r2SCAN+SOC predicts that the point defect Zn(Pd) in Pd2P (No. 225) (1 out of 16) has an electronic density of states near the Fermi level (within about 0.4 eV) of 0.559 states/eV per atom.